HSE gives tetragonal Ag<sub>4</sub>SiO<sub>4</sub> (silver orthosilicate) (P4<sub>2</sub>/n) a theoretical VBM–CBM gap of 1.98 eV. r2SCAN shifted to the HSE06 gap predicts that monoclinic KCN<sub>7</sub> (potassium azidotetrazolate) (P2<sub>1</sub>/c) has a threshold energy for direct absorption of 1 per micrometer of 4.64 eV, a theoretical E<sub>onset</sub> − E<sub>g</sub> of 0.02 eV, a threshold energy for direct absorption of 10 per micrometer of 5.39 eV, a direct absorption coefficient at 589 nm of 0.00 per μm and an ideal solar cell efficiency η (thickness L = 0.5 μm, direct absorption) of 0.0 %.